Simulation summary

With r2SCAN+rVV10 with HSE06 band edges, we obtain for a HfO$_2$ (10$\bar{1}$) (P2$_1$/c)/Pr$_2$O$_2$Se (01$\bar{1}$1) (P$\bar{3}$m1) heterostructure (remark: 4f levels left out) an E$_v$(HfO$_2$) - E$_v$(Pr$_2$O$_2$Se) of -1.31 eV and an E$_c$(HfO$_2$) - E$_c$(Pr$_2$O$_2$Se) of 1.36 eV.
Calculations on P-4m2 Ga2AsP(100) [zincblende (110)] on F-43m BeTe(110) with r2SCAN+rVV10 with dielectric-dependent hybrid r2SCAN band edges (remark: not checked against measurements) yield an E$_v$(Ga$_2$AsP) - E$_v$(BeTe) of 0.16 eV and an E$_c$(Ga$_2$AsP) - E$_c$(BeTe) of -0.72 eV.